First-principles data

compound	symmetry	functional	total spin moment [μB per formula unit]
Li2PtIn2	Pn-3m	PBE	0.00